Calculated properties

* AlErNi (No. 189): r²SCAN C11 145 GPa, C12 69.5 GPa, C13 97.1 GPa, C33 126 GPa, C44 65.5 GPa
* terbium metaborate (No. 60), at T = 600 K: r²SCAN phononic part of the thermal conductivity for heat flow along the crystallographic a axis 2.1 W/(m K), κ_L along b 2.4 W/(m K), lattice part of the thermal conductivity along c 6.0 W/(m K)
* Ca3LaZn8 (No. 160): r²SCAN (remark: metallic, and in good metals electrons carry most of the heat) bulk modulus divided by modulus of rigidity 1.63, longitudinal acoustic velocity 4.32 km s⁻¹, S-wave velocity V_S 2.51 km s⁻¹, mean acoustic wave velocity 2.78 km s⁻¹, Debye temperature θ_D 305 K, minimum lattice thermal conductivity 0.70 W/(m K)
* K2ZrSi3O9 (P63/m), Zr on Si's site, in the growth that favours it most: r2SCAN with HSE06 band edges (remark: further charges may be stable) defect formation energy with E_F halfway between the VBM and CBM 2.09 eV